Computed values

CSi3O8 (P3m1); r²SCAN; cell volume 180.4 Å³; number of formula units Z 1